{"compound": "Rb2Li3NiO4", "space_group": "Ibam, No. 72", "method": "DFT-r2SCAN", "magnetic moment [μB per formula unit]": 0.00}
{"compound": "CsK2Bi", "space_group": "Fm-3m, No. 225", "method": "r2SCAN+rVV10", "magnetic moment [μB per formula unit]": 0.00}
{"compound": "LiMg2InSe4", "space_group": "Pmn21", "method": "r2SCAN+rVV10", "magnetic moment [μB per formula unit]": 0.00}
{"compound": "GaHf23N12", "space_group": "Pmm2, No. 25", "method": "DFT-PBEsol", "magnetic moment [μB per formula unit]": 0.00}